{"formula": "scandium palladium germanide (ScPd5Ge)", "sg": "P4/mmm", "xc": "r2SCAN meta-GGA", "absolute value of the nuclear quadrupole coupling constant of germanium [MHz]": 0.431, "highest Ge NQR frequency [MHz]": 0.072}
{"formula": "Ni2MnGe", "sg": "P4/mmm", "xc": "r2SCAN meta-GGA", "absolute value of the nuclear quadrupole coupling constant of manganese [MHz]": 35.7, "highest Mn NQR frequency [MHz]": 10.7, "EFG Vzz (Ge) [×10²¹ V/m²]": 2.95, "(Vxx − Vyy)/Vzz at the Ge site": 0.55, "absolute value of the nuclear quadrupole coupling constant of germanium [MHz]": 14.0, "highest Ge NQR frequency [MHz]": 2.27}